Computed values

CaGaGe (P63/mmc) | r²SCAN | RMS Fermi velocity vF,rms 4.19 10⁵ m/s | Drude plasma frequency for E ∥ a 1.82 eV | intraband plasma frequency for b-axis polarisation 1.82 eV | ħω_p,c 2.99 eV
spessartine garnet Mn3Al2Si3O12 | r2SCAN+U, with HSE06's ε∞ | highest phonon frequency at Γ with the non-analytical term correction 1030 cm⁻¹
tetragonal Ca4NTe2 (I4/mmm) | r2SCAN+rVV10 (remark: metallic, and in good metals electrons carry most of the heat) | K/μ 1.96 | longitudinal wave speed cL 4.52 km s⁻¹ | speed of sound (transverse waves) 2.49 km s⁻¹ | Debye-averaged speed of sound 2.78 km s⁻¹ | ΘD 281 K | κ_min 0.61 W/mK
Ti3GeN (Cmcm) | r²SCAN | cell volume per atom 13.4 Å3/atom